{"compound": "tetragonal La2 Rh3 Sn4 Zn1", "space_group": "P-4m2", "method": "r²SCAN", "average Bader charge of La [e]": 1.58, "average Bader charge of Rh [e]": -1.10, "average Bader charge of Zn [e]": -0.07, "average Bader charge of Sn [e]": 0.05}
{"compound": "GaAl2Sb3", "space_group": "Cc", "system": "Al vacancy, site 4a at 0.0 0.42 1.0, in the growth that favours it most", "method": "r²SCAN+rVV10 with HSE06 band edges", "remark": "further charges may be stable", "E_form (EF at midgap) [eV]": 1.75}
{"compound": "Sm2TiO5", "space_group": "Pnma", "method": "r²SCAN", "square root of the a-axis mean-square displacement of O at 298 K [Å]": 0.082, "square root of the b-axis mean-square displacement of O at 298 K [Å]": 0.073, "√⟨u_c²⟩ of O at 298 K [Å]": 0.085}
{"compound": "amorphous AlMgSiOx (Al:Mg:Si = 59:22:19)", "method": "a learned potential", "mass per unit volume [g/cm^3]": 2.762, "number density [atoms/nm³]": 82.084, "average cation coordination number": 4.355}